{"formula": "In3AuSb4", "sg": "I-42m", "case": "on the lattice of In3GaSb4", "xc": "HSE06", "average DOS within approximately ±0.2 eV of the Fermi level [states/eV per atom]": 0.533}
{"formula": "Co3Ga", "sg": "No. 71", "xc": "r2SCAN+SOC", "MCA constant [MJ/m³]": 0.69, "magnetic anisotropy ΔE [meV per magnetic atom]": 0.066, "magnetic hardness parameter": 0.71, "theoretical limit of the magnetic energy product (BH)_max [kJ/m³]": 336, "magnetic polarization J (spin only) [T]": 1.30}
{"formula": "C10H24Ga2I6P2", "sg": "No. 2", "xc": "r2SCAN+rVV10", "average Bader charge of Ga [e]": 1.01, "average Bader charge of C [e]": -0.39, "average Bader charge of P [e]": 1.70, "average Bader charge of H [e]": 0.05, "average Bader charge of I [e]": -0.44}
{"formula": "AlAsO4", "sg": "No. 65", "xc": "r²SCAN", "root mean square displacement (RMSD) of O along the crystallographic a axis at 298 K [Å]": 0.060, "RMS atomic displacement (O, b axis, 298 K) [Å]": 0.065, "rms vibrational amplitude of oxygen in the c direction at 298 K [Å]": 0.054}
{"formula": "C20H4F10O6", "sg": "No. 14", "case": "sulfur dopant on a fluorine site, 4e (0.46, 0.09, 0.85)", "xc": "HSE06", "E(0/-1) - E_VBM [eV]": 2.65, "E_CBM - E(0/-1) [eV]": 2.01}
{"formula": "Ca3Zn2In", "sg": "P4/mmm", "xc": "r²SCAN", "lightness (L*)": 79, "a* (CIELAB colour)": -1, "CIELAB b*": -3, "C*ab": 3}
{"formula": "In3Nb2Ti3", "sg": "No. 71", "xc": "r²SCAN", "E_form [eV atom⁻¹]": -0.17}
{"formula": "CaLa2O6Pd", "sg": "No. 14", "xc": "r²SCAN", "highest phonon frequency ω_max [cm-1]": 647, "highest zone-centre LO frequency [cm-1]": 647, "centroid of the phonon DOS [cm-1]": 310, "Debye temperature ΘD based on the mean phonon frequency ⟨ω⟩ [K]": 595, "width of the largest phonon bandgap [cm-1]": 47, "zero-point energy [meV per atom]": 57.7}
{"formula": "Ni3O4Zn", "sg": "No. 221", "case": "temperature: 300", "xc": "Boltzmann equation in r2SCAN+U", "mean relative phonon linewidth at room temperature (BTE, r2SCAN+U) [%]": 2.00, "κC/(κP + κC) at room temperature (r2SCAN+U phonon BTE) [%]": 2.00}
{"formula": "Na6Mn3Cl14", "sg": "P3", "xc": "r2SCAN+U+rVV10", "distance between the nearest manganese and chlorine atoms [Å]": 2.30, "distance between the nearest sodium and chlorine atoms [Å]": 2.68}
{"formula": "Al2Ca6Cd3Mg", "sg": "No. 107", "xc": "LDA", "remark": "doubtful: it includes the strain energy of another functional's geometry", "E_form [eV atom⁻¹]": -0.29}
{"formula": "K3LiPa3Se8", "sg": "No. 166", "xc": "r2SCAN+rVV10", "modulus of the lithium nuclear quadrupole coupling e²Qq/h [MHz]": 0.025, "highest-frequency Li NQR line [MHz]": 0.012}
{"formula": "Pt3O8", "sg": "R-3", "case": "+1% biaxial strain in the (0001) plane", "xc": "r²SCAN", "cell volume per atom [A^3/atom]": 10.8}
{"formula": "CaF4Fe", "sg": "No. 140", "xc": "r2SCAN+U", "me* in the ab plane [m₀]": 9.9, "electron effective mass me* along the c direction [m₀]": 8.4}
{"formula": "B8FNSc6", "sg": "No. 156", "xc": "PBEsol", "bulk elastic modulus [GPa]": 177}
{"formula": "Pmmn Cu3Ge(100) on top of P2_12_12_1 Ag2SiO3(010)", "xc": "r2SCAN+rVV10 with HSE06 band edges", "remark": "this method failed a lab check: a barrier's change between two metals on one substrate", "electron Schottky barrier [eV]": 0.20, "hole Schottky barrier [eV]": 1.82}
{"formula": "Al2NiRh", "sg": "No. 160", "xc": "PBEsol", "E_form [eV atom⁻¹]": -0.27}
{"formula": "rutile O2Sn", "case": "calcium dopant on a tin site", "xc": "HSE06", "E(-1/-2) - E_VBM [eV]": 1.14, "E_CBM - E(-1/-2) [eV]": 1.70}
{"formula": "GdRbS4", "sg": "No. 125", "xc": "HSE06", "birefringence at 193 nm from the HSE06 band structure": 0.193, "HSE06 refractive index at 193 nm": 2.27}
{"formula": "C6FeKLi3O12", "sg": "No. 15", "xc": "r2SCAN+U", "remark": "without LO-TO splitting", "highest phonon wavenumber at q = 0 (without LO–TO splitting) [cm-1]": 1705}
{"formula": "O3SeZn", "sg": "No. 14", "xc": "r2SCAN shifted to the HSE06 gap", "principal refractive index at 589 nm (axis inclined 23° to c)": 1.79, "refractive index along the b axis at 589 nm": 1.87, "RI at 589 nm (vibration direction 40° from a)": 1.92}
{"formula": "MnSSe4Zn4", "sg": "No. 44", "xc": "r²SCAN", "cell volume per atom [A^3/atom]": 22.5}
{"formula": "Al3As7Ga4", "sg": "No. 5", "case": "ordering with C2 symmetry, 62% of pairs unlike", "xc": "GFN1-xTB (tight binding)", "bulk elastic modulus [GPa]": 61}
{"formula": "O8SnTi3 (100)", "sg": "No. 12", "xc": "r²SCAN", "surface ionization potential (IP) [eV]": 8.07}
{"formula": "Ca2N4PaPu", "sg": "No. 10", "xc": "r²SCAN", "number of 5f electrons per plutonium atom in filled states": 5.1, "normalized first moment of the occupied Pu 5f projected density of states about EF [eV]": -1.08, "number of 2p electrons per nitrogen atom in filled states": 4.1, "normalized first moment of the occupied N 2p projected density of states about EF [eV]": -3.28}
{"formula": "BaSrMg2F8", "sg": "I-4", "xc": "r²SCAN", "E above hull [meV per atom]": 88, "cohesive energy Ec [eV atom⁻¹]": 5.14, "crystal density [g cm⁻³]": 3.86}
{"formula": "PtGe/Si(100) Schottky junction", "xc": "r2SCAN with HSE06 band edges", "electron Schottky barrier [eV]": 0.551, "hole Schottky barrier [eV]": 0.568}
{"formula": "AlN2Sc", "sg": "No. 26", "xc": "r²SCAN", "modulus of the aluminum nuclear quadrupole coupling e²Qq/h [MHz]": 2.60, "highest-frequency Al NQR line [MHz]": 0.699}
{"formula": "Al3Hf3Pd", "sg": "No. 63", "xc": "r²SCAN", "energy width ΔE of the hyperbolic window [eV]": 0.00, "avg. Im ε_inter for λ from 800 to 2500 nm": 32}
{"formula": "Cu2Ga5Ti4", "sg": "No. 10", "xc": "r²SCAN", "volume dependence of the magnetic moment, ∂ln m/∂ln V": 3.41, "bulk modulus [GPa]": 123}
{"formula": "BaIPb", "sg": "No. 166", "case": "atomically thin sheet, 2L", "xc": "r2SCAN+D3(BJ)", "remark": "doubtful", "work function φ [eV]": 4.63}
{"formula": "WTaN2", "sg": "P3m1", "case": "on the lattice of WMoN2", "xc": "PBEsol", "product of resistivity and electron mean free path in the ab plane [10⁻¹⁶ Ω m²]": 8.982, "(ρλ)_c [10⁻¹⁶ Ω m²]": 10.93}